First-principles data

BaLaZrN$_{3}$ (space group P2$_{1}$/m); r2SCAN; isochoric specific heat at 298 K: 0.312 J/(g K)
beta-Ca$_{3}$N$_{2}$; r2SCAN; isochoric specific heat at 298 K: 0.721 J/(g K)